Stillinger-Weber (force field) gives HgZn2Te3 (space group P3m1) a conventional cell volume (6 atoms) of 180.2 Å³.